We ran PBEsol+DMFT on the MoWZrN₂ (010) surface in Cc (7.8 Å thick film) and found that its linear specific heat coefficient γ is 5.880 mJ/(mol K²). We ran DFT (r2SCAN) on Pd₃NiHf₃As₄ in Pm and found that its formation energy relative to the convex hull is 13 meV/atom, its cohesive energy is 5.14 eV/atom, its density of states at the Fermi energy is 0.08 per eV per atom, its band value of the electronic specific heat coefficient is 2.0 mJ/(mol K²), its density ρ is 10.48 g/cm^3 and its spin-orbit-corrected formation energy per atom is -0.821 eV/atom.